* SiC [Amm2]: r²SCAN+rVV10 unit-cell volume (Z = 6) 171.0 Å³
* pyrochlore Lu2O7V2 [Fd-3m, cubic]: HSE06 hybrid DFT unit-cell volume 968.0 Å³, number of formula units Z 8, volume per atom 11.00 Å³
* Al4P3Sb [R3m, rhombohedral]: GFN1-xTB (tight binding) unit-cell volume (hexagonal axes) 532.6 Å³, number of formula units Z 3
* Mg2S3SeZn2 [P3m1, trigonal]: DFT (PBEsol) unit-cell volume 173.3 Å³, number of formula units Z 1
* Au4Cr3Pt [Cmmm, orthorhombic]: PET-OMat-S (machine-learned potential) (remark: not the ground state) unit-cell volume 267.6 Å³, number of formula units Z 2
* C5Si4Ti [I-4, tetragonal]: DFT (PBEsol) unit-cell volume (20 atoms) 217.0 Å³, volume per atom 10.85 Å³
* Au2CrFePd8 [Fmmm, orthorhombic]: DFT (PBEsol) (remark: not the ground state) unit-cell volume 702.7 Å³, number of atoms in the cell 48
* MAB phase Mo2AlB2 [Cmmm]: r2SCAN meta-GGA unit-cell volume 110.5 Å³, number of formula units Z 2
* Bi4Cu3Gd3 [I-43d, cubic]: PBE+U unit-cell volume 974.4 Å³, number of atoms in the cell 40
* C2N3Nb2Ti3 [Imm2, orthorhombic]: DFT (PBEsol) unit-cell volume 200.7 Å³, number of formula units Z 2, volume per atom 10.03 Å³
* C2SeTe5Tl4 [C2, monoclinic]: r2SCAN meta-GGA unit-cell volume 771.9 Å³, number of formula units Z 2, volume per atom 32.16 Å³
* Cu4Fe3O12Y [Im-3, cubic]: r2SCAN meta-GGA unit-cell volume (Z = 2) 388.4 Å³
* O7Sc2Ti2 [C2/m, monoclinic]: r2SCAN meta-GGA unit-cell volume 287.5 Å³, number of formula units Z 2
* CdMg2S2Se [Imm2, orthorhombic]: PBEsol+U unit-cell volume 292.0 Å³, number of atoms in the cell 12
* Be4Sb2Te3 [P-4m2, tetragonal]: r2SCAN meta-GGA unit-cell volume (36 atoms) 888.1 Å³
* Yb (ytterbium) [Fm-3m, cubic]: MS2 unit-cell volume (4 atoms) 129.2 Å³
* Na2MgZnSb2 [P-4m2]: HSE06 hybrid DFT unit-cell volume 159.0 Å³, number of atoms in the cell 6
* Cu5Zn [Cmmm, orthorhombic]: r2SCAN meta-GGA unit-cell volume (Z = 2) 141.0 Å³
* GdNaNi12O32Zn6 [Cm, monoclinic]: r²SCAN+U unit-cell volume (104 atoms) 1038 Å³
* BrHf2I3Se4 [P1, triclinic]: r²SCAN+D3(BJ) unit-cell volume 312.3 Å³, number of formula units Z 1
* CoH6U [R-3m, rhombohedral]: r2SCAN meta-GGA unit-cell volume (hexagonal axes, Z = 3) 186.0 Å³, volume per atom 7.750 Å³
* Y2RePt3Si4 [P-4m2]: PET-MAD-S 1.6 (machine-learned potential) unit-cell volume 170.7 Å³, number of atoms in the cell 10, volume per atom 17.07 Å³
* Sr2SeTe [R-3m]: r2SCAN meta-GGA unit-cell volume (hexagonal axes, 12 atoms) 409.9 Å³, volume per atom 34.16 Å³
* AuPS2 [Pm, monoclinic]: PET-MAD-S 1.6+D3(BJ) (machine-learned potential) unit-cell volume (Z = 1) 88.29 Å³
* BaCo2O5Sr [P4/mmm, tetragonal]: r²SCAN+U unit-cell volume 118.7 Å³, number of formula units Z 1, volume per atom 13.19 Å³
* Ga2MoO6 [Pbcn]: r2SCAN meta-GGA unit-cell volume 398.5 Å³, number of formula units Z 4
* As2CuLiTh [P3m1, trigonal]: r2SCAN meta-GGA unit-cell volume (Z = 1) 103.4 Å³
* Hf3ScZr2 [P-62m, hexagonal]: r2SCAN meta-GGA unit-cell volume 137.5 Å³, number of atoms in the cell 6, volume per atom 22.92 Å³
* Ca2ScMnBi4 [P-4m2]: DFT (PBEsol) unit-cell volume (Z = 1) 220.9 Å³, volume per atom 27.62 Å³
* AsMnRu2 [Fm-3m, cubic]: r²SCAN+rVV10 unit-cell volume 213.8 Å³, number of atoms in the cell 16
* Sr2YH7 [Immm]: r²SCAN+rVV10 unit-cell volume 256.6 Å³, number of formula units Z 2
* AgLuSi [P-62m, hexagonal]: r2SCAN meta-GGA unit-cell volume (9 atoms) 170.3 Å³